Computed values

* Ti3S4Te2 (P-3m1, #164): r²SCAN+rVV10 a 3.522 Å, c 18.41 Å, density 4.427 g cm⁻³, average nearest-neighbor distance 2.498 Å